Ce₂TeSeCl₂ in P4mm, tetragonal | SevenNet-l3i5 (machine-learned potential) | cell volume V 157.4 Å³ | number of atoms in the cell 6 | volume per atom 26.24 Å³
Ga₄GeSb₂Te in I-42m, tetragonal | HSE06+D3 | cell volume V (16 atoms) 425.9 Å³ | volume per atom 26.62 Å³
La₃Te₂S in P-3m1, trigonal | DFT-PBEsol | conventional cell volume 178.1 Å³ | number of formula units Z 1
CsK2At3 in P-3m1 | DFT-r2SCAN | volume of the unit cell (6 atoms) 316.5 Å³
InAl3Sb4 in Pmm2 | PBEsol+D3(BJ) | unit-cell volume 238.3 Å³ | number of formula units Z 1
Cu2SiSe3 in Cc | DFT-PBEsol | volume of the conventional unit cell (Z = 4) 487.9 Å³ | volume per atom 20.33 Å³
Ca₆MgCd₃Ga₂ in I4mm, tetragonal | DFT-PBEsol | conventional cell volume 625.8 Å³ | number of formula units Z 2
HgMn₃STe₃ in C2, monoclinic | DFT-PBEsol | unit cell volume 440.7 Å³ | number of formula units Z 2
VCo₂Pt₃ in Cmmm, orthorhombic | DFT-r2SCAN | unit cell volume 328.8 Å³ | number of formula units Z 4
Cs2MgS3 in C2/m | r2SCAN+rVV10 | unit cell volume 735.1 Å³ | number of formula units Z 4
Ti₆InGa in P-6m2, hexagonal | DFT (LDA) | unit cell volume 128.6 Å³ | number of formula units Z 1 | volume per atom 16.07 Å³
beta-Zr in Im-3m, cubic | PET-OMAD-S (machine-learned potential) | conventional cell volume (2 atoms) 43.54 Å³
Pb₃GeO₅ in P2₁, monoclinic | HSEsol | cell volume 302.2 Å³ | number of atoms in the cell 18
Be₂Ti in P6/mmm, hexagonal | DFT-r2SCAN | cell volume V (Z = 1) 34.08 Å³
AgNb₁₃O₃₃ in C2, monoclinic | DFT-r2SCAN | volume of the unit cell (94 atoms) 1325 Å³ | volume per atom 14.10 Å³
Th₃NbSn₅ in P6₃/mcm, hexagonal | DFT-r2SCAN | unit cell volume (18 atoms) 481.3 Å³ | volume per atom 26.74 Å³